Calculated properties

compound & symmetry & method & result & experiment \\
\hline
KAs4O6Br & #191 & r²SCAN+rVV10 shifted to the HSE06 gap & n_∞ 1.95; electronic part of the relative permittivity (ε_el) 3.81; 589 nm refractive index 2.01; long-wavelength Δn 0.150; birefringence at a wavelength of 589 nm 0.170; Abbe number 24 & - \\
KNa3Cu2As2 & #6 & r²SCAN shifted to the HSE06 gap & n_∞ 2.77; electronic part of the relative permittivity (ε_el) 7.68; 589 nm refractive index 3.88; long-wavelength Δn 0.681; birefringence at a wavelength of 589 nm 2.602; direct-transition absorption onset at α = 1 × 10⁴ cm⁻¹ 1.73 eV & - \\
Ba2HgS3 & #62 & r²SCAN+rVV10 shifted to the HSE06 gap & n_∞ 2.38; electronic part of the relative permittivity (ε_el) 5.68; 589 nm refractive index 2.58; long-wavelength Δn 0.063; birefringence at a wavelength of 589 nm 0.102; direct-transition absorption onset at α = 1 × 10⁴ cm⁻¹ 2.44 eV & - \\
cuprite (Cu2O) & - & r²SCAN shifted to the HSE06 gap & n_∞ 2.59; electronic part of the relative permittivity (ε_el) 6.70; 589 nm refractive index 2.83; direct-transition absorption onset at α = 1 × 10⁴ cm⁻¹ 2.67 eV; theoretical excess of the optical onset over the energy gap 0.64 eV; direct-transition absorption onset at α = 10 × 10⁴ cm⁻¹ 2.86 eV & refractive index 2.787 (at 589 nm), electronic permittivity 6.46 \\
NaInTeS & Cc & r²SCAN+rVV10 shifted to the HSE06 gap & n_∞ 2.36; electronic part of the relative permittivity (ε_el) 5.57; 589 nm refractive index 2.57; long-wavelength Δn 0.201; birefringence at a wavelength of 589 nm 0.225; direct-transition absorption onset at α = 1 × 10⁴ cm⁻¹ 2.55 eV & - \\
Na2ErBiS4 & #10 & r²SCAN shifted to the HSE06 gap & n_∞ 2.53; electronic part of the relative permittivity (ε_el) 6.39; 589 nm refractive index 2.72; long-wavelength Δn 0.193; birefringence at a wavelength of 589 nm 0.253; Abbe number 10 & - \\
SrHoInCl6 & #163 & r²SCAN+rVV10 shifted to the HSE06 gap & n_∞ 1.78; electronic part of the relative permittivity (ε_el) 3.16; 589 nm refractive index 1.82; long-wavelength Δn 0.022; birefringence at a wavelength of 589 nm 0.021; Abbe number 25 & - \\
SrLaAgS3 & P21/m & r²SCAN+rVV10 shifted to the HSE06 gap & n_∞ 2.47; electronic part of the relative permittivity (ε_el) 6.09; 589 nm refractive index 2.64; long-wavelength Δn 0.079; birefringence at a wavelength of 589 nm 0.102; direct-transition absorption onset at α = 1 × 10⁴ cm⁻¹ 2.67 eV & - \\
Mg30MnNbO32 & #123 & r²SCAN+U shifted to the HSE06 gap & n_∞ 1.74; electronic part of the relative permittivity (ε_el) 3.04; 589 nm refractive index 1.76; long-wavelength Δn 0.003; birefringence at a wavelength of 589 nm 0.005; direct-transition absorption onset at α = 1 × 10⁴ cm⁻¹ 3.21 eV & - \\
C4H3KN2O4 & #15 & r²SCAN+rVV10 shifted to the HSE06 gap & n_∞ 1.73; electronic part of the relative permittivity (ε_el) 3.00; 589 nm refractive index 1.78; long-wavelength Δn 0.409; birefringence at a wavelength of 589 nm 0.483; Abbe number 19 & - \\